We ran r2SCAN with HSE06 band edges on LaOs₂ on zinc oxide (101̄0) (remark: this method failed its lab check) and found that its n-type Schottky barrier is -0.11 eV and its p-type Schottky barrier is 2.61 eV.
When O vacancy in Ca3MgO4 (space group Cmmm) (site 4h at 0.26 0 0.5) is calculated with r2SCAN with HSE06 band edges (remark: further charges may be stable), the zero-phonon line energy E_ZPL for capture of an electron by the defect with charge +2 is 3.12 eV, the Franck–Condon relaxation energy on electron trapping by the +2 charge state is 0.92 eV, the mean phonon energy ħω for electron capture at q = +2 is 56 meV, the Huang–Rhys factor (lower bound) for electron capture in the +2 charge state is 16.5, the classical barrier for electron capture by multiphonon emission at a center of charge +2 is 1.30 eV and the emission peak energy for radiative electron capture in charge state +2 is 2.19 eV.
When MoTc₂Be (space group Fm3̄m) is calculated with r2SCAN meta-GGA, the ρ is 9.32 g/cm3, the formation energy ΔEcp relative to the most competing phases is 220 meV atom⁻¹, the cohesive energy of the solid is 5.48 eV atom⁻¹ and the electronic density of states at the Fermi level N(EF) is 0.91 per eV per atom.
We ran r2SCAN meta-GGA on Sc₂SnGeO₇ (space group Cm) and found that its lowest zone-centre optic mode frequency (negative when imaginary) is 52.86 cm⁻¹, its average ε∞ is 3.635 and its n∞ (orientational average) is 1.907.
We ran r2SCAN meta-GGA on a (0 0 1)-oriented SrCaPd₂Zn surface (space group Imm2) (outermost layer Sr, subsurface Pd₂Zn and, on the other side, outermost layer Ca, subsurface Pd₂Zn) and found that its average surface energy is 0.71 J/m^2 and its tensile surface stress averaged over both faces and all in-plane directions is 1.5 N/m.
We ran r2SCAN meta-GGA on Cu₃ScTe₃ (space group R3̄) and found that its bulk modulus is 52 GPa.
We ran r2SCAN meta-GGA on LiRhAl2 (space group Fm-3m) and found that its reflectance at 450 nm is 37 %, its reflectance at 550 nm is 35 %, its reflectance at 633 nm is 75 % and its reflectance at 650 nm is 79 %.
We ran r2SCAN meta-GGA on SrIrSn₂Ge (space group I4mm) and found that its ε2^inter(3 eV) is 13 and its ε2^inter(5 eV) is 8.3.
We ran r2SCAN meta-GGA on Hf₃GaC (space group Cmcm) and found that its unscreened free-carrier plasma energy ħω_p is 4.24 eV, its lowest principal unscreened plasma frequency is 2.89 eV, its ħω of the lowest plasmon is 18.58 eV, its solar absorptance of an opaque sample is 50 %, its visible light transmittance of a 10 nm film is 29 % and its energy width ΔE of the hyperbolic window is 0.00 eV.
We ran HSE06 hybrid DFT on alpha-FeMoO₄ and found that its theoretical bandgap energy is 1.93 eV.
We ran r2SCAN meta-GGA on Na₂SiS₃ (space group Cmc2₁) (at the lattice parameters of Ag₂SiS₃) and found that its theoretical smallest direct gap is 3.563 eV.
We ran r2SCAN meta-GGA on the (103) surface of CaPd2As2 (space group I4/mmm) (ending in Pd over As) and found that its mean of the two principal surface stresses (tension positive) is 1.0 N/m.
When positive charge carriers (holes) in ordered GeSe₀.₅S₀.₅ (space group P2₁/m) is calculated with HSE06 with spin–orbit coupling, the thermopower S with 1e+18 carriers/cm³ at 900 K is 707 μV K⁻¹, the thermopower S with 1e+19 carriers/cm³ at 900 K is 510 μV K⁻¹, the thermopower S with 1e+20 carriers/cm³ at 900 K is 314 μV K⁻¹ and the thermopower S with 1e+21 carriers/cm³ at 900 K is 132 μV K⁻¹.
We ran r2SCAN+rVV10 on C₁₀H₈Cl₄N₂Re (space group Pc) and found that its energy above the convex hull is 215 meV atom⁻¹, its cohesive energy of the solid is 4.98 eV atom⁻¹, its ρ is 2.52 g/cm3 and its formation energy per atom including spin-orbit coupling is -0.231 eV atom⁻¹.
When MnCoGa (space group I4mm) is calculated with r2SCAN, for the best-conducting or the mean polarisation (remark: above a zero of ε1 at 1.22 eV that is too damped to count), the first plasmon energy Ep (best-conducting or mean polarisation) is 16.53 eV.
We ran r2SCAN+rVV10 on (H₃O)CdCl₃ (space group Pnma) and found that its pressure coefficient of the band gap dE_g/dP is -6.3 meV/GPa, its theoretical band gap volume deformation potential is 0.09 eV, its theoretical direct band gap deformation potential ∂Eg,dir/∂ln V is -0.41 eV and its incompressibility K is 15.0 GPa.